1. tetragonal BaZnGa3 in I-4m2, tetragonal: optB86b-vdW volume of the conventional unit cell 219.9 Å³, number of formula units Z 2
2. rhombohedral Ti2WB6 in R-3m, rhombohedral: rSCAN volume of the conventional unit cell (hexagonal axes) 229.4 Å³, number of atoms in the cell 27, volume per atom 8.497 Å³
3. Hf2MoO7 in Cc: r²SCAN+rVV10 volume of the unit cell (160 atoms) 1850 Å³
4. BeSi2Sb2 in R-3m: r²SCAN+rVV10 unit cell volume (hexagonal axes, 15 atoms) 327.6 Å³
5. rhombohedral ordered Hg0.75Cd0.25Se0.5Te0.5 in R3m, rhombohedral: PET-MAD-S 1.6 (machine-learned potential) unit cell volume (hexagonal axes) 779.0 Å³, number of atoms in the cell 24, volume per atom 32.46 Å³
6. tetragonal Hg2TlBi2 in I4/mmm, tetragonal: r²SCAN+rVV10 cell volume V (Z = 2) 284.1 Å³
7. trigonal ordered Zr0.5Hf1.5AlC in P3m1, trigonal: PET-OMAD-S (machine-learned potential) unit cell volume 131.5 Å³, number of atoms in the cell 8, volume per atom 16.44 Å³
8. rhombohedral RbK2TbCl6 in R3, rhombohedral: r2SCAN unit-cell volume (hexagonal axes, Z = 3) 998.7 Å³
9. tetragonal CeC2: r2SCAN unit cell volume 89.42 Å³, number of atoms in the cell 6
10. ScHfFe4 in F-43m: r2SCAN unit cell volume 347.8 Å³, number of atoms in the cell 24
11. trigonal In2GaSb3 in P3m1, trigonal: PBEsol unit cell volume 195.8 Å³, number of atoms in the cell 6
12. monoclinic Li2ScSbS4 in C2/m, monoclinic: vdW-DF cell volume V 326.1 Å³, number of formula units Z 2
13. PbFCl-type LaOCl: SevenNet-l3i5+D3(BJ) (machine-learned potential) unit cell volume 115.5 Å³, number of formula units Z 2, volume per atom 19.24 Å³
14. orthorhombic TiTaAgAl in Pmmm, orthorhombic: rMS-RPBEl unit-cell volume 66.64 Å³, number of atoms in the cell 4, volume per atom 16.66 Å³
15. rhombohedral NiBO3 in R-3, rhombohedral: r2SCAN volume of the unit cell (hexagonal axes, Z = 6) 247.2 Å³
16. monoclinic Y2Sc5N7 in C2/m, monoclinic: r2SCAN unit cell volume (Z = 2) 346.3 Å³, volume per atom 12.37 Å³